Mg2Ag2In (C2/c, No. 15) was studied in DFT (r2SCAN), where its Im ε_inter at ħω = 0.5 eV equals 46, its Im ε_inter at ħω = 0.75 eV equals 31, its Im ε_inter at ħω = 1 eV equals 29, its Im ε_inter at ħω = 1.25 eV equals 30, its Im ε_inter at ħω = 1.5 eV equals 30 and its Im ε_inter at ħω = 2 eV equals 28. Within DFT (r2SCAN), TiZn15 (P-6m2, No. 187) is found to have an Im ε_inter at ħω = 0.5 eV of 130, an Im ε_inter at ħω = 0.75 eV of 91, an Im ε_inter at ħω = 1 eV of 84, an Im ε_inter at ħω = 1.25 eV of 66, an Im ε_inter at ħω = 1.5 eV of 58 and an Im ε_inter at ħω = 2 eV of 36.